[MACE-MPA-0 (machine-learned potential)] AuSnBi (space group P3m1): volume of the conventional unit cell (3 atoms) = 82.28 Å³, volume per atom = 27.43 Å³
[LDA] GaCl3 (space group P-1): unit cell volume (Z = 2) = 206.9 Å³
[HSE06] RbAlF4 (space group P4/mmm): unit cell volume = 85.60 Å³, number of atoms in the cell = 6
[r2SCAN] KMoO3 (space group Pm-3m): unit cell volume (5 atoms) = 60.10 Å³, volume per atom = 12.02 Å³
[LDA] TeCl2 (space group P42/mnm): cell volume = 204.8 Å³, number of formula units Z = 2
[r2SCAN] EuGd2Se4 (space group I-42d): volume of the conventional unit cell = 698.0 Å³, number of atoms in the cell = 28
[PBEsol] Sn2Ge9Si (space group P3m1): cell volume V = 293.9 Å³, number of atoms in the cell = 12
[HSE06] Cs2ScAgF6 (space group Fm-3m): unit cell volume = 746.3 Å³, number of formula units Z = 4
[r2SCAN] MgScPt2Ga2 (space group P-3m1): cell volume V (6 atoms) = 99.97 Å³
[r2SCANh] InAl2N3 (space group Cmc21): conventional cell volume = 282.7 Å³, number of atoms in the cell = 24, volume per atom = 11.78 Å³
[r2SCAN+U] Li4MnOF4 (space group I4/mmm): unit cell volume (Z = 2) = 180.2 Å³
[PBE] ordered PtSi0.25Ge0.75 (space group Pm): cell volume (8 atoms) = 132.8 Å³, volume per atom = 16.60 Å³